Calculated properties

With r²SCAN, we obtain for BaCm(PO4)2 in C2/c, monoclinic a P–O nearest-neighbor distance of 1.53 Å, a nearest-neighbour distance d(Cm–O) of 2.33 Å and a Ba–O nearest-neighbor distance of 2.77 Å.